DFT results

According to r2SCAN, BaCaLa2Ru (P4/mmm) has a field gradient Vzz (Ba) of 1.91 ×10²¹ V/m², a field gradient's asymmetry (Ba) of 0.00, a quadrupole coupling size (Ba) of 10.9 MHz, a highest NQR line (Ba) of 5.45 MHz, a field gradient Vzz (Ca) of -6.14 ×10²¹ V/m² and a field gradient's asymmetry (Ca) of 0.00. At the r²SCAN+rVV10 level, Ni2SnTe3 (P-3m1) shows a states at the Fermi level per eV per atom of its element (Ni 3d) of 0.61, a states at the Fermi level per eV per atom of its element (Sn 5s) of 0.070, a states at the Fermi level per eV per atom of its element (Sn 5p) of 0.67, a states at the Fermi level per eV per atom of its element (Te 5s) of 0.042 and a states at the Fermi level per eV per atom of its element (Te 5p) of 0.45. At the r²SCAN+rVV10 level, BiGaBa2As (P2_1/m) shows a states at Fermi level with spin-orbit coupling of 0.46 per eV per atom. According to r²SCAN + spin-orbit coupling, MnBaF6 (R-3) has a magnetic anisotropy constant of -0.022 MJ/m³, a magnetic anisotropy energy of -0.016 meV per magnetic atom and a spin magnetisation of 0.30 T.